* rhombohedral Sc3Te4 in No. 166: r2SCAN+rVV10 magnetic moment 0.00 μB per formula unit
* orthorhombic LaPPdRh in No. 63: r²SCAN magnetic moment 0.00 μB per formula unit
* Rb4K2Fe2O5 in C2/m: PBE+U magnetic moment 0.00 μB per formula unit
* orthorhombic CoNiRu2 in No. 47: LDA (remark: another spin order may be lower) magnetic moment 1.04 μB per formula unit
* tetragonal Hf2RuV in No. 123: r²SCAN (remark: not the ground state) magnetic moment 2.81 μB per formula unit
* hexagonal AlC2Nb3 in No. 194: r²SCAN magnetic moment 0.00 μB per formula unit
* monoclinic Cl8CrPb2Sr in No. 10: r2SCAN+U+rVV10 magnetic moment 0.00 μB per formula unit
* tetragonal RhSbSi in No. 129: r2SCAN+rVV10 magnetic moment 0.00 μB per formula unit